First-principles data

CdHg$_3$S$_3$Te (Pmn2$_1$, no. 31) | DFT-HSE06 | conventional cell volume: 447.9 Å³ | number of atoms in the cell: 16
rhenium tungsten molybdenum oxide ReW$_2$MoO$_{12}$ (P4mm, no. 99) | DFT-PBEsol | unit cell volume: 219.0 Å³ | number of atoms in the cell: 16
Mg$_2$TiGeSe$_6$ (R3, no. 146) | vdW-DF-cx | unit cell volume (hexagonal axes, 30 atoms): 690.8 Å³ | volume per atom: 23.03 Å³
hafnium titanium carbide Hf$_3$TiC$_4$ (Cmmm, no. 65) | DFT (LDA) | unit-cell volume: 183.4 Å³ | number of atoms in the cell: 16
18R-ZnS | CHGNet 0.3.0 (machine-learned potential) | unit cell volume (hexagonal axes, 36 atoms): 728.5 Å³ | volume per atom: 20.24 Å³
intermetallic LiRhAl$_2$ (Fm$\bar{3}$m, no. 225) | DFT-r2SCAN | volume of the unit cell (Z = 4): 215.2 Å³ | volume per atom: 13.45 Å³
I3F (Cmc21) | PBEsol+D3 | conventional cell volume (Z = 4): 531.8 Å³
AlB2-type TaB2 (P6/mmm) | MS2 | volume of the unit cell: 27.16 Å³ | number of formula units Z: 1
InGaBAs$_3$ (P3m1, no. 156) | SevenNet-0 (machine-learned potential) | cell volume (Z = 1): 130.7 Å³ | volume per atom: 21.79 Å³
lithium iridium sulfide LiIrS$_2$ (P$\bar{3}$m1, no. 164) | r2SCANh | volume of the conventional unit cell (4 atoms): 63.16 Å³
O3-type NaCoO$_2$ | r2SCAN+U | unit-cell volume (hexagonal axes, 12 atoms): 111.6 Å³
ZnCdGeSiO$_6$ (R3, no. 146) | DFT-r2SCAN | unit cell volume (hexagonal axes): 306.3 Å³ | number of atoms in the cell: 30 | volume per atom: 10.21 Å³